First-principles data

1. C5H10N2O5 (space group C2/c), at a pressure of 0.5 GPa: vdW-DF2 mean electron mass 7.32 electron masses
2. KCu3Te2 (space group C2/m): r2SCAN meta-GGA mean electron mass 0.19 electron masses
3. ordered W0.5Mo0.5Se2 (space group P-3m1): r²SCAN+rVV10 mean electron mass 0.78 electron masses
4. Sc2CF2 (space group R-3m): r²SCAN+rVV10 mean electron mass 0.67 electron masses
5. MgAs2 (space group I4122): SCAN mean electron mass 0.16 electron masses
6. Cs2SrSnCl6 (space group Fm-3m): r²SCAN+rVV10 mean electron mass 0.72 electron masses
7. Ag4BeF6 (space group Cc): r2SCAN meta-GGA mean electron mass 0.63 electron masses
8. B1 aluminum nitride, [110] axis strained uniaxially by -3%: HSE06 hybrid DFT (remark: doubtful) mean electron mass 0.36 electron masses
9. Eu2(CO3)3 (space group C2): r2SCAN meta-GGA mean electron mass 37.00 electron masses
10. ordered Ga0.25Al0.75P0.25Sb0.75 (space group Cm): HSE12s mean electron mass 0.13 electron masses
11. Na2InYIBr5 (space group P1): GGA-PBEsol (remark: doubtful) mean electron mass 1.24 electron masses
12. CaNiIO6 (space group P312): r2SCAN meta-GGA mean electron mass 4.10 electron masses